1. SnLa₄SbTe₂ (P2/m, #10): r2SCAN+SOC cell volume (Z = 1) 281.4 Å³
2. Sc4PdZn2Ga (R-3m): r²SCAN cell volume (hexagonal axes, Z = 3) 439.9 Å³
3. HfGa₅Sm₃O₁₄ (P1, #1): r²SCAN cell volume (Z = 1) 292.8 Å³
4. arsenic (Cmce, #64): vdW-DF2 cell volume 224.6 Å³, number of atoms in the cell 8
5. CdPtSn2O6 (Cmmm): MACE-MPA-0 (machine-learned potential) cell volume (Z = 2) 261.6 Å³
6. V₂FeO₅ (P1̄, #2): r2SCAN+U cell volume 194.9 Å³, number of formula units Z 2
7. Mg4PdTl (I422): rMS-RPBEl cell volume (Z = 2) 259.8 Å³
8. Mo₂WSe₆ (Cmcm, #63): r2SCAN+D4 cell volume 749.5 Å³, number of atoms in the cell 36
9. InCo₆N₃ (P4̄m2, #115): r²SCAN cell volume 114.7 Å³, number of formula units Z 1
10. In₂RbCsI₄ (C2, #5): PBEsol cell volume 743.6 Å³, number of formula units Z 2
11. rock-salt ScN (Fm-3m): PET-MAD-S 1.6 (machine-learned potential) cell volume 89.81 Å³, number of atoms in the cell 8, volume per atom 11.23 Å³
12. rutile titanium(IV) oxide (P4₂/mnm, #136): PET-OMat-S (machine-learned potential) cell volume 64.21 Å³, number of formula units Z 2, volume per atom 10.70 Å³